First-principles data

Q: What does r2SCAN with HSE06's edges give for orthorhombic lanthanum gallate in No. 62 (partner: Al(001), face: (0 0 1))?
A: The electron Schottky barrier height Φ_Bn at the interface with Al(001) from r2SCAN with HSE06 band edges is 1.97 eV and the r2SCAN hole SBH in contact with Al(001) using band edges from HSE06 is 3.45 eV.